DFT (r2SCAN) gives Tl2PbRh2O6 (space group C2/m) an effective electron mass at 11° to the [10−1] direction of 0.45 m₀, an electron effective mass along [010] of 0.54 m₀ and an effective electron mass at 22° to the [101] direction of 0.78 m₀.
r2SCAN+rVV10 gives BaYAgSeS2 (space group Cmcm) an electron effective mass me* along the a direction of 0.44 m₀, an electron effective mass along c of 1.2 m₀ and an electron effective mass along [010] of 1.4 m₀.
r2SCAN+rVV10 predicts that SrAcAlS4 (space group P21/m) has an effective mass mn* for electrons 2° away from the c axis of 0.51 m₀, an electron effective mass along [010] of 0.71 m₀ and an effective electron mass at 2° to the a* axis of 0.83 m₀.
r2SCAN+rVV10 gives SnPTe3 (space group Pc) an effective electron mass at 19° to the a* axis of 0.31 m₀, an electron effective mass along [010] of 1.1 m₀ and an effective mass mn* for electrons 19° away from the c axis of 1.5 m₀.
DFT (r2SCAN) predicts that strontium metaborate (SrB2O4) (space group P21/c) has an effective electron mass at 4° to the [101] direction of 0.65 m₀, an electron effective mass along [010] of 1.0 m₀ and an effective electron mass at 9° to the [10−1] direction of 1.1 m₀.
r2SCAN+U predicts that Na2FeCl2F4 (space group C2/m) has a me* (2° from [100]) of 9.7 m₀.
r2SCAN+rVV10 gives PdZrSe2 (space group P21/c) an electron effective mass along c of 0.63 m₀, an electron effective mass along [010] of 1.1 m₀ and an electron effective mass perpendicular to the bc plane of 13 m₀.
r2SCAN+rVV10 predicts that Na2LiIBr6 (space group P1) has an effective mass mn* for electrons 2° away from the c axis of 1.3 m₀, an effective electron mass at 18° to the [11−1] direction of 9.6 m₀ and an effective electron mass at 23° to the [1−10] direction of 20 m₀.
r2SCAN+rVV10 predicts that Cs6PbCl8 (space group R-3) has a me* (∥ ab) of 2.0 m₀ and an electron effective mass along c of 8.5 m₀.
DFT (r2SCAN) predicts that Li4PtHfO6 (space group C2) has an effective electron mass at 6° to the [101] direction of 1.2 m₀, an electron effective mass along [010] of 3.9 m₀ and an effective electron mass at 6° to the [10−1] direction of 11 m₀.
r2SCAN+rVV10 predicts that RaCl4 (space group C2/m) has an effective electron mass at 2° to the [10−1] direction of 1.1 m₀, an electron effective mass along [010] of 13 m₀ and an effective electron mass at 20° to the [101] direction of 22 m₀.
r2SCAN+rVV10 gives Cs2KGaI4 (space group P2/m) an electron effective mass along [010] of 0.32 m₀, an effective electron mass at 14° to the [101] direction of 0.78 m₀ and an effective electron mass at 12° to the [10−1] direction of 3.4 m₀.
r2SCAN+rVV10 predicts that 4H-PbI2 (space group P63mc) has a me* (∥ ab) of 0.27 m₀ and an electron effective mass along c of 2.0 m₀.
r2SCAN+U gives CrWO4 (space group Cmmm) an electron effective mass me* along the a direction of 0.35 m₀ and an electron effective mass along c of 0.65 m₀.
DFT (r2SCAN) gives TlBeMnS3 (space group Cmcm) an electron effective mass me* along the a direction of 0.60 m₀, an electron effective mass along [010] of 1.6 m₀ and an electron effective mass along c of 13 m₀.
DFT (r2SCAN) gives sodium zinc orthosilicate (Na2ZnSiO4) (space group Pc) an electron effective mass along [010] of 0.43 m₀ and an electron mass transverse to that direction of 0.45 m₀.
DFT (r2SCAN) gives CsBiBrF3 (space group C2/m) an effective mass mn* for electrons 8° away from the c axis of 0.89 m₀, an electron effective mass along [010] of 1.4 m₀ and an effective electron mass at 8° to the a* axis of 2.7 m₀.
r2SCAN+U+rVV10 predicts that KAgMoBr6 (space group C2/c) has an electron effective mass along [010] of 3.0 m₀ and a me* along [101] of 8.7 m₀.
DFT (r2SCAN) predicts that PdGeS (space group Pca21) has an electron effective mass along c of 0.15 m₀, an electron effective mass me* along the a direction of 0.17 m₀ and an electron effective mass along [010] of 0.24 m₀.
r2SCAN+rVV10 predicts that TlAuH2Cl8 (space group P-1) has an effective mass mn* for electrons 4° away from the c axis of 0.81 m₀ and an effective electron mass at 22° to the [1−10] direction of 9.8 m₀.
DFT (r2SCAN) predicts that Eu6NpO12 (space group R-3) has a me* (∥ ab) of 17 m₀ and an electron effective mass along c of 29 m₀.
DFT (r2SCAN) gives Ba3ZrSn2O9 (space group P-3m1) a me* (∥ ab) of 0.32 m₀ and an electron effective mass along c of 0.48 m₀.
DFT (r2SCAN) predicts that Li2GdIO6 (space group R-3) has a me* (∥ ab) of 1.2 m₀ and an electron effective mass along c of 0.66 m₀.
r2SCAN+rVV10 gives Rb3Tb3ZrS8 (space group R-3m) a me* (∥ ab) of 0.59 m₀ and an electron effective mass along c of 1.4 m₀.
DFT (r2SCAN) predicts that ordered Na0.5Li0.5Al2SiO6H (space group C2) has an electron effective mass me* along the a direction of 0.46 m₀, an electron effective mass along [010] of 0.46 m₀ and an effective electron mass along c* of 0.50 m₀.
r2SCAN+rVV10 predicts that C4H11NO4 (space group Pca21) has an electron effective mass along c of 4.8 m₀, an electron effective mass me* along the a direction of 7.7 m₀ and an electron effective mass along [010] of 9.1 m₀.
DFT (r2SCAN) predicts that PbY2NpO8 (space group Cmmm) has an electron effective mass me* along the a direction of 0.87 m₀, an electron effective mass along c of 1.2 m₀ and an electron effective mass along [010] of 3.7 m₀.
r2SCAN+rVV10 gives Sr2CeNpAs4 (space group P2/m) an electron effective mass along [010] of 27 m₀ and an electron effective mass along c of 28 m₀.
DFT (r2SCAN) predicts that magnesium boron nitride (Mg3BN3) (space group P4/mmm) has a me* (∥ ab) of 0.27 m₀ and an electron effective mass along c of 0.55 m₀.
r2SCAN+U predicts that Mn2FeTa6O18 (space group C2/m) has an effective electron mass at 2° to the [10−1] direction of 1.1 m₀, an electron effective mass along [010] of 3.6 m₀ and an electron effective mass at 22° from the normal to the ab plane of 3.7 m₀.
DFT (r2SCAN) gives KSrF3 (space group Pnma) an electron effective mass along [010] of 0.55 m₀, an electron effective mass along c of 0.57 m₀ and an electron effective mass me* along the a direction of 0.57 m₀.
DFT (r2SCAN) predicts that Na3Nd(BO3)2 (space group P21/c) has an electron effective mass at 7° from the normal to the ab plane of 0.53 m₀, a me* (7° from [100]) of 0.56 m₀ and an electron effective mass along [010] of 0.59 m₀.